Compound  Symmetry  Functional  Remark  Result
FePd2Se2  No. 72  r2SCAN  -  total magnetization 0.00 μB per formula unit
Sr4FeSe5  No. 12  r2SCAN  -  total magnetic moment 0.00 μB per formula unit
LiYSe2  R-3m  r2SCAN+D4  -  magnetic moment per formula unit 0.00 μB
CrFeTeO6  No. 102  PBE+U  -  magnetic moment per formula unit 2.00 μB
Ca3Si8H  No. 166  r2SCAN  -  net moment 0.00 μB/formula unit
Ca2InRuO6  C2/m  r2SCAN  -  total spin moment 0.00 μB per formula unit
VCuAl  No. 74  r2SCAN  -  magnetic moment per formula unit 0.00 μB
Ba2GaSi  No. 38  r2SCAN  -  total magnetic moment per formula unit 0.59 μB
Fe8Co2Si  No. 12  r2SCAN  -  magnetic moment per formula unit 24.35 μB
Cr2SeTe  No. 187  PBEsol  -  total magnetic moment 6.87 μB/formula unit
Hf3V2N5  No. 71  PW91  another spin order may be lower  magnetic moment 2.91 μB/formula unit
NaZr4Se8  No. 166  r2SCAN  -  total spin moment 0.00 μB per formula unit
Cs2MnCl5Br  No. 107  HSE06  another spin order may be lower  net magnetic moment 3.00 μB per formula unit
Zn2I3Br3  No. 5  r2SCANh  -  magnetic moment 0.00 μB per formula unit
LaCrO4  P21/c  r2SCAN+U  the magnetic order is undecided  magnetic moment per formula unit 1.00 μB
CaHfMn4Si4  No. 12  r2SCAN  another spin order may be lower  net moment per formula unit 8.48 μB